DFT (r2SCAN) gives Na5SiP3 in P21/c an elastic stiffness C46 of -1.1 GPa.
DFT (r2SCAN) gives SrTi(PO4)2 in C2/c an elastic stiffness C11 of 95.5 GPa, an elastic stiffness C12 of 51.3 GPa, an elastic stiffness C13 of 27.5 GPa, an elastic stiffness C22 of 212 GPa, an elastic stiffness C23 of 68.6 GPa and an elastic stiffness C33 of 136 GPa.
r2SCAN+U+rVV10 predicts that Mn4(C2O4)(PO4)2·2H2O in P21/c has an elastic stiffness C11 of 96.2 GPa, an elastic stiffness C12 of 35.3 GPa, an elastic stiffness C13 of 53.9 GPa, an elastic stiffness C22 of 123 GPa, an elastic stiffness C23 of 49.4 GPa and an elastic stiffness C33 of 115 GPa.
DFT (r2SCAN) gives Pd4Al3Ge in R3 an elastic stiffness C11 of 251 GPa, an elastic stiffness C12 of 109 GPa, an elastic stiffness C13 of 117 GPa, an elastic stiffness C33 of 264 GPa, an elastic stiffness C44 of 69.7 GPa and an elastic stiffness C14 of 7.4 GPa.
DFT (r2SCAN) gives Zr2Mn3Al in C2/m an elastic stiffness C11 of 194 GPa, an elastic stiffness C12 of 31.9 GPa, an elastic stiffness C13 of 38.1 GPa, an elastic stiffness C22 of 181 GPa, an elastic stiffness C23 of 38.6 GPa and an elastic stiffness C33 of 214 GPa.
DFT (r2SCAN) gives BaRhIrP2 in I-4m2 an elastic stiffness C11 of 224 GPa, an elastic stiffness C12 of 97.6 GPa, an elastic stiffness C13 of 53.8 GPa, an elastic stiffness C33 of 130 GPa, an elastic stiffness C44 of 35.6 GPa and an elastic stiffness C66 of 111 GPa.
DFT (r2SCAN) predicts that SrCe2PN5 in I4/mcm has an elastic stiffness C11 of 261 GPa, an elastic stiffness C12 of 88.4 GPa, an elastic stiffness C13 of 104 GPa, an elastic stiffness C33 of 308 GPa, an elastic stiffness C44 of 104 GPa and an elastic stiffness C66 of 57.9 GPa.
DFT (r2SCAN) predicts that Cs2B6H6 in Fm-3m has an elastic stiffness C11 of 19.7 GPa, an elastic stiffness C12 of 10.9 GPa and an elastic stiffness C44 of 5.6 GPa.
DFT (r2SCAN) predicts that BaNiAuSn2 in P4/nmm has an elastic stiffness C11 of 117 GPa, an elastic stiffness C12 of 34.4 GPa, an elastic stiffness C13 of 59.0 GPa, an elastic stiffness C33 of 108 GPa, an elastic stiffness C44 of 29.2 GPa and an elastic stiffness C66 of 24.9 GPa.
r2SCAN+rVV10 gives La3BiPO in P21/m an elastic stiffness C46 of 1.1 GPa.
r2SCAN+rVV10 and r2SCAN predicts that MgHg2S3 in Imm2 has an elastic stiffness C44 of 23.0 GPa, an elastic stiffness C55 of 22.9 GPa and an elastic stiffness C66 of 8.5 GPa.
DFT (r2SCAN) gives Sc2SbSe in P4/mmm an elastic stiffness C11 of 134 GPa, an elastic stiffness C12 of 69.7 GPa, an elastic stiffness C13 of 25.8 GPa, an elastic stiffness C33 of 182 GPa, an elastic stiffness C44 of 34.7 GPa and an elastic stiffness C66 of 77.3 GPa.